{"formula": "YAgGa2", "sg": "Cmcm, no. 63", "xc": "r²SCAN", "electron occupation of the 4p subshell per gallium atom": 2.4, "Ga 4p-band center vs. EF (occupied states) [eV]": -3.08}
{"formula": "NiSi2(110) contact to 1L BiOBr", "xc": "r2SCAN+rVV10 with HSE06 band edges", "remark": "this method failed a lab check: a barrier's change between two contacts, against spectra", "hole barrier height [eV]": 3.269}
{"formula": "Ba6In2NF", "sg": "Fm-3m, no. 225", "xc": "r2SCAN+rVV10", "remark": "metallic, and in good metals electrons carry most of the heat", "B/G": 2.02, "longitudinal sound velocity [km s⁻¹]": 3.11, "transverse sound velocity [km s⁻¹]": 1.70, "Debye sound velocity vD [km s⁻¹]": 1.89, "θD [K]": 174, "minimum phonon thermal conductivity [W/(m·K)]": 0.34}
{"formula": "Fe10CoNi", "sg": "P-1, no. 2", "xc": "PBEsol", "ΔEf [eV per atom]": 0.02}
{"formula": "CsLaGe2O6", "sg": "C2/c, no. 15", "xc": "r²SCAN", "conduction-band density-of-states effective mass [m₀]": 0.52, "conduction band effective density of states Nc at 300 K [per cm³]": 9.4e+18, "ΔE to next CB [eV]": 1.05, "hole mass [m₀]": 6.9, "DOS effective mass m*_DOS (holes) [m₀]": 8.9, "valence-band effective DOS at 300 K [per cm³]": 6.6e+20}
{"formula": "Ca2LaNi", "sg": "Cmcm, no. 63", "xc": "r²SCAN", "electric field gradient Vzz at Ca [×10²¹ V/m²]": -0.90, "EFG asymmetry parameter η at the Ca site": 0.19, "absolute value of eQV_zz/h at the calcium nucleus [MHz]": 0.891, "frequency of the uppermost Ca NQR line [MHz]": 0.190, "electric field gradient Vzz at La [×10²¹ V/m²]": 3.93, "EFG asymmetry parameter η at the La site": 0.96}
{"formula": "C10H12CuN6S2", "sg": "P2_1/c, no. 14", "xc": "r2SCAN+rVV10", "closest C–H contact distance [Å]": 1.08, "closest C–N contact distance [Å]": 1.18, "closest C–S contact distance [Å]": 1.61, "closest Cu–N contact distance [Å]": 1.92}
{"formula": "Li2CuTaS4", "sg": "Pc, no. 7", "xc": "PBEsol", "CBM effective mass [m₀]": 1.25}
{"formula": "HgZnTe2", "sg": "P1", "case": "Bi substituting for Zn (site 1 of 3), 1 in 6", "xc": "LDA", "remark": "doubtful: it includes the strain energy of another functional's geometry", "ΔE_sub [eV]": 1.86}
{"formula": "Ba4ZrN4", "sg": "P-1", "xc": "HSE06", "calculated lowest direct bandgap [eV]": 1.85}
{"formula": "RbGdS2", "sg": "R-3m", "xc": "r2SCAN+rVV10", "dE_g/dP [meV/GPa]": -44.8, "calculated dE_g/d ln V [eV]": 2.12, "calculated dE_g^dir/d ln V [eV]": 1.72, "logarithmic derivative of the magnetic moment with respect to volume": 0.01, "bulk modulus −V(∂P/∂V) [GPa]": 47.2}
{"formula": "Ag4Br3Cl", "sg": "Pmmn, no. 59", "xc": "r2SCAN+rVV10", "energy above the hull (EAH) [meV per atom]": 67, "cohesive energy (E_coh) [eV per atom]": 2.73, "density ρ [g/cm3]": 5.42}
{"formula": "MgRh2Cu", "sg": "C2/m, no. 12", "xc": "r²SCAN", "ρλ figure of merit along the worst transport axis [×10⁻¹⁶ Ω m²]": 18.0}
{"formula": "CaHfSi2O7", "sg": "C2, no. 5", "xc": "r²SCAN", "elastic stiffness constant C11 [GPa]": 280, "elastic stiffness constant C12 [GPa]": 91.6, "elastic stiffness constant C13 [GPa]": 111, "elastic stiffness constant C22 [GPa]": 215, "elastic stiffness constant C23 [GPa]": 128, "elastic stiffness constant C33 [GPa]": 235}
{"formula": "Cs2UI4F2", "sg": "C2/m, no. 12", "xc": "r2SCAN+U shifted to the HSE06 gap", "long-wavelength index of refraction": 1.74, "ε_inf": 3.04, "refractive index at a wavelength of 589 nm": 1.78, "birefringence Δn at long wavelengths": 0.117, "birefringence at a wavelength of 589 nm": 0.137, "Abbe coefficient": 28}
{"formula": "C8H18Cl3O5Pr", "sg": "P-1, no. 2", "xc": "r2SCAN+rVV10", "remark": "4f levels left out", "energy above the hull (EAH) [meV per atom]": 167, "density ρ [g/cm3]": 2.12}